When Al2MnSeS3 (space group P1) (at 600 K) is calculated with r²SCAN, the lattice component of thermal conductivity (κ_l) is 4.2 W m⁻¹ K⁻¹, the κ_lat without phonon-isotope scattering is 4.2 W m⁻¹ K⁻¹, the phonon thermal conductivity κ_ph in grains of size 100 nm is 2.6 W m⁻¹ K⁻¹, the thermal diffusivity of the lattice is 2.4 mm²/s, the isochoric heat capacity per unit volume is 1.76 MJ/(m³ K) and the heat-capacity-weighted anharmonic phonon linewidth as a percentage of frequency is 2.2.

When Y3MnO6 (space group Cmc21) (at 600 K) is calculated with r2SCAN+U, the lattice component of thermal conductivity (κ_l) is 2.1 W m⁻¹ K⁻¹, the κ_lat without phonon-isotope scattering is 2.1 W m⁻¹ K⁻¹, the phonon thermal conductivity κ_ph in grains of size 100 nm is 1.8 W m⁻¹ K⁻¹, the thermal diffusivity of the lattice is 0.71 mm²/s, the isochoric heat capacity per unit volume is 2.99 MJ/(m³ K) and the heat-capacity-weighted anharmonic phonon linewidth as a percentage of frequency is 7.1.

When SnMnMgO4 (space group Imma) (at 600 K) is calculated with r2SCAN+U, the lattice component of thermal conductivity (κ_l) is 7.9 W m⁻¹ K⁻¹, the κ_lat without phonon-isotope scattering is 7.9 W m⁻¹ K⁻¹, the phonon thermal conductivity κ_ph in grains of size 100 nm is 4.8 W m⁻¹ K⁻¹, the thermal diffusivity of the lattice is 2.5 mm²/s, the isochoric heat capacity per unit volume is 3.18 MJ/(m³ K) and the heat-capacity-weighted anharmonic phonon linewidth as a percentage of frequency is 3.1.

When MnNiSe2 (space group P-3m1) (at 300 K) is calculated with r²SCAN, the phononic part of the thermal conductivity for heat flow along the crystallographic a axis is 3.7 W m⁻¹ K⁻¹, the LTC along the b-axis is 3.7 W m⁻¹ K⁻¹ and the κ_lat (c axis) is 4.2 W m⁻¹ K⁻¹.

When NdFe3(BO3)4 (space group R32) (at 600 K) is calculated with r2SCAN+U, the phononic part of the thermal conductivity for heat flow along the crystallographic a axis is 2.2 W m⁻¹ K⁻¹, the LTC along the b-axis is 2.2 W m⁻¹ K⁻¹ and the κ_lat (c axis) is 1.9 W m⁻¹ K⁻¹.

We ran r2SCAN+U on Co3Cr4P6O24 (space group P-1) (at 600 K) and found that its phononic part of the thermal conductivity for heat flow along the crystallographic a axis is 3.5 W m⁻¹ K⁻¹, its LTC along the b-axis is 3.1 W m⁻¹ K⁻¹ and its κ_lat (c axis) is 3.2 W m⁻¹ K⁻¹.

We ran r²SCAN on Sr6CdSn(BO3)6 (space group R-3) (at 300 K) and found that its lattice component of thermal conductivity (κ_l) is 1.9 W m⁻¹ K⁻¹, its κ_lat without phonon-isotope scattering is 1.9 W m⁻¹ K⁻¹, its phonon thermal conductivity κ_ph in grains of size 100 nm is 1.5 W m⁻¹ K⁻¹, its thermal diffusivity of the lattice is 0.82 mm²/s, its isochoric heat capacity per unit volume is 2.27 MJ/(m³ K) and its heat-capacity-weighted anharmonic phonon linewidth as a percentage of frequency is 3.3.

We ran r²SCAN on RhScSr3O6 (space group R-3c) (at 300 K) and found that its lattice component of thermal conductivity (κ_l) is 6.9 W m⁻¹ K⁻¹, its κ_lat without phonon-isotope scattering is 6.9 W m⁻¹ K⁻¹, its phonon thermal conductivity κ_ph in grains of size 100 nm is 5.1 W m⁻¹ K⁻¹, its thermal diffusivity of the lattice is 2.8 mm²/s, its isochoric heat capacity per unit volume is 2.49 MJ/(m³ K) and its heat-capacity-weighted anharmonic phonon linewidth as a percentage of frequency is 1.4.